{"compound": "Co3NRh", "space_group": "Pm-3m", "method": "PBE", "maximum local magnetic moment [μB]": 1.58, "spontaneous magnetization [T]": 1.29, "magnitude of the spin polarization at the Fermi level [%]": 70, "energy of the lowest non-ferromagnetic order relative to the ferromagnetic state [meV per magnetic atom]": 79}
{"compound": "KTiMnH7", "space_group": "C2/m", "method": "PBE", "maximum local magnetic moment [μB]": 0.16, "spontaneous magnetization [T]": 0.00, "energy of the lowest non-ferromagnetic order relative to the ferromagnetic state [meV per magnetic atom]": -1}
{"compound": "BeMn4Se5", "space_group": "I-4", "method": "r²SCAN+rVV10", "maximum local magnetic moment [μB]": 4.22, "spontaneous magnetization [T]": 0.00, "energy of the lowest non-ferromagnetic order relative to the ferromagnetic state [meV per magnetic atom]": -130}
{"compound": "ClCr2F5", "space_group": "I41md", "method": "r²SCAN+U", "maximum local magnetic moment [μB]": 2.40, "spontaneous magnetization [T]": 0.00, "energy of the lowest non-ferromagnetic order relative to the ferromagnetic state [meV per magnetic atom]": -11}
{"compound": "PuS3Sc", "space_group": "Pnma", "method": "r²SCAN+rVV10", "maximum local magnetic moment [μB]": 4.71, "spontaneous magnetization [T]": 0.54, "energy of the lowest non-ferromagnetic order relative to the ferromagnetic state [meV per magnetic atom]": 7}
{"compound": "F6MnV", "space_group": "P-1", "method": "r²SCAN+U", "maximum local magnetic moment [μB]": 4.18, "spontaneous magnetization [T]": 0.66, "energy of the lowest non-ferromagnetic order relative to the ferromagnetic state [meV per magnetic atom]": 0.8}
{"compound": "Ca2ScSi2", "space_group": "P4/mbm", "method": "r2SCAN", "maximum local magnetic moment [μB]": 0.18, "spontaneous magnetization [T]": 0.00, "magnitude of the spin polarization at the Fermi level [%]": 0.0, "energy of the lowest non-ferromagnetic order relative to the ferromagnetic state [meV per magnetic atom]": -1}
{"compound": "ZrNiBe2", "space_group": "R-3m", "method": "r2SCAN", "maximum local magnetic moment [μB]": 0.29, "spontaneous magnetization [T]": 0.09, "magnitude of the spin polarization at the Fermi level [%]": 20, "energy of the lowest non-ferromagnetic order relative to the ferromagnetic state [meV per magnetic atom]": 1}
{"compound": "GeMn2O6Tc", "space_group": "R3", "method": "r²SCAN+U", "maximum local magnetic moment [μB]": 4.13, "spontaneous magnetization [T]": 0.75, "energy of the lowest non-ferromagnetic order relative to the ferromagnetic state [meV per magnetic atom]": -125}
{"compound": "Ba2NiUO6", "space_group": "Fm-3m", "method": "HSE06", "maximum local magnetic moment [μB]": 1.72, "spontaneous magnetization [T]": 0.00, "energy of the lowest non-ferromagnetic order relative to the ferromagnetic state [meV per magnetic atom]": 1}
{"compound": "BeCrF6", "space_group": "R-3", "method": "r²SCAN+U", "maximum local magnetic moment [μB]": 1.65, "spontaneous magnetization [T]": 0.29, "energy of the lowest non-ferromagnetic order relative to the ferromagnetic state [meV per magnetic atom]": 3}
{"compound": "L12 Co3Pt", "method": "r2SCAN", "maximum local magnetic moment [μB]": 2.12, "spontaneous magnetization [T]": 1.52, "magnitude of the spin polarization at the Fermi level [%]": 67, "energy of the lowest non-ferromagnetic order relative to the ferromagnetic state [meV per magnetic atom]": 165, "expt.": "Co3Pt (hexagonal, P63/mmc): saturation magnetisation 1.38 T (298 K)"}